First-principles data

WMoO6 (space group Pmma) by GGA-PBEsol => unit cell volume 222.4 Å³, number of atoms in the cell 16, volume per atom 13.90 Å³
tetragonal Ba₂PtZn₃Ge₄ (space group #115) by r²SCAN => unit cell volume 214.9 Å³, number of atoms in the cell 10, volume per atom 21.49 Å³